Simulation summary

monoclinic Na3ScF6, Sc_i | hybrid DFT (HSE06) | (0/−) defect level above the top of the valence band 8.93 eV | (0/−) defect level below the bottom of the conduction band 0.40 eV